trigonal RbTlNiCl6 (P312)
functional: r²SCAN+U+rVV10
net moment: 0.22 μB per atom

S (Cmme), at 2 GPa
functional: HSE06+D3
lattice constant a: 3.790 Å
lattice constant b: 9.434 Å
lattice constant c: 4.967 Å
density: 2.398 g/cm³
mean distance to the nearest neighbour: 1.857 Å
shortest distance from S to its first shell of neighbours: 1.857 Å
experiment: S (rhombic α, Fddd) at ambient pressure: density 2.07 g/cm³ (293 K)

orthorhombic BaCoSi2 (Pmmn)
functional: DFT (r2SCAN)
shear modulus: 33.1 GPa
Young's modulus: 86.8 GPa
Poisson ratio: 0.31
density: 5.18 g/cm³
hydrostatic bulk modulus: 74.7 GPa
universal anisotropy index: 7.7

orthorhombic Nb2Cu (Fmmm)
functional: DFT (r2SCAN)
net moment: 0.00 μB per atom